Computed values

## LuGa3 [No. 221]
DFT-r2SCAN results
share of sunlight that a flat surface absorbs: 28 %
plasmonic quality −ε1/ε2 at 555 nm: 0.36
reflectance at 555 nm: 69 %
transmittance of daylight through a film 10 nm thick: 11 %
contrast of the reflectance between polarisations at 555 nm: 0 points

## zinc blende aluminium arsenide [No. 216], +1.5% (110) biaxial strain, out-of-plane dimension fixed
GW (G0W0 from LDA) results
calculated band gap: 1.8 eV
experiment: unstrained AlAs (zincblende, F-43m): band gap 2.15 eV (300 K, indirect)

## AgLi [No. 141]
DFT-PBEsol results
resistivity times mean free path, ρλ (in the basal plane): 11.99 10⁻¹⁶ Ω m²
resistivity times mean free path, ρλ (along c): 8.253 10⁻¹⁶ Ω m²

## CaMg5Sb4 [I-4m2]
r²SCAN+rVV10 results
formation energy: -0.6 eV per atom